Computed values

Formula & Space group & System & Functional & Remark & Result \\
\hline
ordered Hf$_{0.5}$Zr$_{0.5}$O$_{2}$ & Pc, #7 & Mg$_\text{Hf}$–Mg$_\text{Hf}$ pair, ordered alloy structure & DFT-HSE06 & Mg_Hf–Mg_Hf(-4) can rearrange into a lower defect; Mg_Hf–Mg_Hf(-4) may not be converged & metastable transition level ε(3-/4-) measured from the VBM 1.69 eV; metastable transition level ε(3-/4-) measured down from the CBM 3.90 eV \\
Na$_{2}$Si$_{2}$Se$_{5}$ & Cmcm, #63 & - & r²SCAN+rVV10 shifted to the HSE06 gap & - & static index of refraction (electronic only) 2.25; ε$_{∞}$ 5.05; real part of the complex refractive index at 589 nm 2.36; zero-frequency electronic birefringence Δn(0) 0.041; double refraction for 589 nm light 0.052; Abbe number 15 \\
Ag$_{5}$LaCa$_{4}$ & P4/mmm, #123 & - & DFT-r2SCAN & - & C$_{abs}$/V of a small sphere in water (400–700 nm) 42 μm²/μm³; C$_{abs}$/V of a small sphere in water (700–1350 nm) 6.9 μm²/μm³ \\
MoBa$_{3}$O$_{6}$ & C2/m, #12 & biaxial ε$_{∥}$ = +2%, (010) plane & DFT-r2SCAN & - & lowest optical phonon frequency at Γ (imaginary shown as negative) 65.93 1/cm; direction-averaged optical dielectric constant 4.434; orientationally averaged refractive index in the long-wavelength limit 2.106 \\
ordered Hf$_{0.5}$Ti$_{0.5}$PdGe$_{2}$ & P4mm, #99 & - & r²SCAN+SOC & - & average DOS within approximately ±0.4 eV of the Fermi level 0.545 states/eV per atom \\
MgO & Fm-3m & Ga on Mg's site next to Sc on Mg's site & DFT-HSE06 & - & E$_{b}$ for E$_{F}$ at the VBM (> 0 is attractive) -0.48 eV; E$_{b}$ for E$_{F}$ at midgap (> 0 is attractive) -0.48 eV; E$_{b}$ for E$_{F}$ at the CBM (> 0 is attractive) 0.46 eV; E$_{b}$ for neutral pair from neutral constituents (> 0 is attractive) 1.44 eV \\
AuMnO2 & R-3m & - & DFT-PBEsol & - & atomic volume 12.1 A^3/atom \\
Pt$_{2}$PdSrO$_{6}$ & Cmmm, #65 & - & DFT-r2SCAN & - & maximum first-shell bond length around palladium 2.026 angstrom \\
GaLaOS$_{2}$ & Pbcm, #57 & small electron polaron & DFT-r2SCAN & no self-trapped carrier was found & stabilisation energy of the self-trapped state 0.00 eV \\
ludwigite-type Ni$_{5}$SnO$_{10}$B$_{2}$ & Pnma, #62 & - & r²SCAN+U & - & V$_{zz}$ at the Sn nucleus 13.9 ×10²¹ V/m²; Sn quadrupolar asymmetry parameter η$_{Q}$ 0.49 \\
NiErB$_{4}$ & Pbam, #55 & - & DFT-r2SCAN & - & N(E$_{F}$) 0.28 per eV per atom \\
Re(0001)/MgWO$_{4}$(010) interface & - & - & r²SCAN+rVV10 & this method failed a lab check: a work of adhesion's change between two substrates & ideal work of separation (W$_{sep}$) 1.07 J/m²; work of adhesion W$_{ad}$ (at most 2γ_metal) 1.07 J/m²; contact angle θ 132 ° \\
RuCo$_{3}$Sr$_{2}$Ge$_{4}$ & P$\bar{4}$m2, #115 & - & DFT-r2SCAN & - & N(E$_{F}$) 0.35 per eV per atom \\
Co$_{3}$Fe$_{4}$P$_{6}$O$_{24}$ & P$\bar{1}$, #2 & - & DFT-HSE06 & - & theoretical minimum vertical gap between the valence and conduction bands 2.75 eV \\
Al$_{9}$Fe$_{2}$Ba & P6/mmm, #191 & - & DFT-r2SCAN & - & max. atomic moment 1.19 μB; J$_{s}$ 0.00 T; absolute value of the spin polarization at E$_{F}$ 0.00 %; magnetic energy difference ΔE = E$_{other}$ − E$_{FM}$ (lowest-energy other order) -29 meV per magnetic atom \\
Cs2Na2OI2 & I4/mmm & - & DFT (LDA) & - & m$_{e}$* 0.29 m₀ \\
RaPtCl5 & C2/c & - & r²SCAN+rVV10 & - & ΔE$_{hull}$ 3 meV per atom; E$_{coh}$ 3.71 eV/atom; density 5.54 g/cm3 \\
InIr$_{4}$Ca$_{2}$Ge$_{3}$ & C222, #21 & Ni$_\text{Ir}$ (site 1 of 3), substitution level 1/12 & r²SCAN+rVV10 & - & average DOS within approximately ±0.4 eV of the Fermi level 0.431 states/eV per atom \\
Zr$_{2}$HfCl$_{6}$ & Cm, #8 & - & r²SCAN+rVV10 & - & magnetization M 0.00 μ_B/atom \\
Al$_{5}$ScN$_{6}$ & P3m1, #156 & biaxial ε$_{∥}$ = -3%, (0001) plane & DFT-r2SCAN & - & theoretical band gap E$_{g}$ 3.28 eV \\
OsGa$_{7}$Cu$_{8}$O$_{16}$ & P1, #1 & - & r²SCANh & - & atomic volume 11.6 A^3/atom \\
EuLa$_{3}$Po$_{4}$ & Pm$\bar{3}$m, #221 & - & DFT-r2SCAN & - & ΔH$_{f}$ -1.53 eV/atom \\
VTi$_{2}$WC$_{4}$(010) slab & C2/m, #12 & thickness t = 4.5 Å & DFT-HSE06 & - & vacuum work function 4.31 eV \\
KNiP3O9 & R3 & at 300 K & r²SCAN+U & - & phonon frequency below which 50% of the heat is carried 61 1/cm; phonon frequency below which 90% of the heat is carried 287 1/cm \\